Simulation summary

tetragonal SrHfSb₂Te₂ [No. 99] (biaxially strained by -1.5% in the (100) plane) was studied in PBE, where its calculated band-gap energy equals 0.0 eV.